Computed values

formula	space group	method	remark	highest Γ-point phonon frequency [1/cm]
MnWB	P4/mbm	DFT-r2SCAN	doubtful; without LO-TO splitting	596